Computed values

Task: estimate the PET-OMAD-S (machine-learned potential) result for MgZr2Au3 (space group P4/mmm).
Answer: cell volume V (6 atoms) 110.1 Å³ and volume per atom 18.35 Å³

Q: What does PBE give for GaAlN2 (space group P3m1)?
A: The unit cell volume is 45.74 Å³ and the number of atoms in the cell is 4.

Task: estimate the PBE result for AuYS$_2$ (space group P3m1).
Answer: cell volume 98.74 Å³ and number of formula units Z 1

Q: What does PET-OMAD-S (machine-learned potential) give for CaBe$_2$N$_2$ (space group I4/mcm)?
A: The unit cell volume is 205.7 Å³ and the number of atoms in the cell is 20.

Q: What does r²SCAN+U give for M-type hexaferrite SrFe$_{12}$O$_{19}$?
A: The cell volume is 695.0 Å³, the number of atoms in the cell is 64 and the volume per atom is 10.86 Å³.

Q: What does mBEEF give for MgCdTe2 (space group Pmc21)?
A: The cell volume is 276.6 Å³ and the number of atoms in the cell is 8.

Q: What does PBE give for CoAg (space group P-6m2)?
A: The conventional cell volume is 29.32 Å³ and the number of atoms in the cell is 2.

Q: What does SevenNet-0 (machine-learned potential) give for ZnSiO3 (space group Amm2)?
A: The cell volume is 133.7 Å³, the number of formula units Z is 2 and the volume per atom is 13.37 Å³.

Task: estimate the r2SCAN result for Ta$_4$Ir$_5$P$_5$ (space group I-4).
Answer: unit-cell volume (Z = 2) 499.8 Å³

Task: estimate the rigid-ion Morse (force field) result for SnSi$_3$O$_8$ (space group C2).
Answer: cell volume 354.6 Å³ and number of formula units Z 2

Task: estimate the MACE-MPA-0 (machine-learned potential) result for Pd6CuAu2Zn3 (space group Cmmm).
Answer: unit cell volume (Z = 2) 363.6 Å³

Q: What does r2SCAN give for Ba3PtPd4Au4 (space group P2)?
A: The unit-cell volume (Z = 2) is 517.7 Å³.

Task: estimate the HSE06 result for Ga$_3$AlBSb$_5$ (space group R3m).
Answer: conventional cell volume (hexagonal axes) 803.3 Å³ and number of atoms in the cell 30

Task: estimate the PBEsol result for Cd$_2$Zn$_3$Al (space group R-3m).
Answer: volume of the conventional unit cell (hexagonal axes, Z = 3) 311.3 Å³ and volume per atom 17.29 Å³

Q: What does optB86b-vdW give for CsBi$_3$Se$_5$ (space group Pnma)?
A: The cell volume is 1169 Å³ and the number of formula units Z is 4.

Task: estimate the r²SCAN+rVV10 result for TmCoO3 (space group Pnma).
Answer: unit cell volume 197.0 Å³, number of formula units Z 4 and volume per atom 9.850 Å³

Q: What does r2SCAN give for monticellite (CaMgSiO$_4$)?
A: The volume of the conventional unit cell is 339.9 Å³ and the number of formula units Z is 4.

Q: What does SCAN give for ZrAl$_2$ (space group P6/mmm)?
A: The conventional cell volume (3 atoms) is 53.75 Å³ and the volume per atom is 17.92 Å³.

Q: What does PBEsol give for PdNi2 (space group Immm)?
A: The cell volume V is 71.36 Å³ and the number of formula units Z is 2.

Q: What does r2SCAN give for Ta4Nb3Mn (space group P4/mmm)?
A: The unit-cell volume is 136.4 Å³ and the number of formula units Z is 1.

Q: What does SG4 give for Ga$_4$P$_2$AsSb (space group P3m1)?
A: The conventional cell volume is 180.5 Å³ and the number of atoms in the cell is 8.

Q: What does MACE-MPA-0 (machine-learned potential) give for Au$_2$ZnSiSe$_4$ (space group I-4)?
A: The volume of the conventional unit cell is 392.5 Å³, the number of atoms in the cell is 16 and the volume per atom is 24.53 Å³.

Task: estimate the PBE0 result for Lu$_5$In$_3$ (space group P6$_3$/mcm).
Answer: volume of the conventional unit cell 438.2 Å³ and number of formula units Z 2

Task: estimate the PBE+D3(BJ) result for Hg3SeTe2 (space group P3m1).
Answer: conventional cell volume (Z = 1) 199.6 Å³